Calculated properties

Within r²SCAN, chalcopyrite As₂MgSi is found to have an explicit (electron-phonon) part of the temperature derivative of the energy gap at 300 K of -0.32 meV/K, a constant-volume zero-point band-gap renormalisation of -65 meV and a phonon-induced band gap shift at 300 K (fixed lattice, including zero-point motion) of -129 meV.

Within r²SCAN, YNi4Pt (F-43m) is found to have a DOS at the Fermi level (SOC included) of 1.00 per eV per atom and an E_coh with spin-orbit coupling of 4.95 eV per atom.